compound & symmetry & theory & remark & result \\
\hline
wurtzite-stannite Cu₂HgGeS₄ & Pmn2₁, No. 31 & r2SCAN+SOC & The undoped crystal's own electrons and holes change the coefficient by 10 μV/K or more up to 10¹⁹ per cm³ at 600 K and up to 10²⁰ at 900 K, and the second set's often at heavier doping and lower temperature too. Those values, of which some even have their sign reversed, hang on the gap, and on giving electrons and holes the same relaxation time. r2SCAN usually makes a gap too narrow. HSE06 gives these bands a gap of 1.18 eV & thermoelectric power of the undoped crystal at 300 K with density-of-states scattering -561 μV/K; thermoelectric power of the undoped crystal at 600 K with density-of-states scattering -266 μV/K; thermoelectric power of the undoped crystal at 900 K with density-of-states scattering -172 μV/K \\
CoSc₇Br₁₂ & R3̄, No. 148 & r2SCAN+SOC & The undoped crystal's own electrons and holes change the coefficient by 10 μV/K or more up to 10¹⁹ per cm³ at 300 K, up to 10²¹ at 600 K and up to 10²¹ at 900 K, and the second set's often at heavier doping and lower temperature too. Those values hang on the gap, and on giving electrons and holes the same relaxation time. r2SCAN usually makes a gap too narrow. HSE06 gives these bands a gap of 0.64 eV & thermoelectric power of the undoped crystal at 300 K with density-of-states scattering 215 μV/K; thermoelectric power of the undoped crystal at 600 K with density-of-states scattering 172 μV/K; thermoelectric power of the undoped crystal at 900 K with density-of-states scattering 155 μV/K \\
CuInTiS₄ & Imma, No. 74 & HSE06+SOC & - & thermoelectric power of the undoped crystal at 300 K with density-of-states scattering -233 μV/K; thermoelectric power of the undoped crystal at 600 K with density-of-states scattering -230 μV/K; thermoelectric power of the undoped crystal at 900 K with density-of-states scattering -199 μV/K \\
ZnIn2TeS3 & P1 & r2SCAN+SOC & - & thermoelectric power of the undoped crystal at 900 K with density-of-states scattering -839 μV/K \\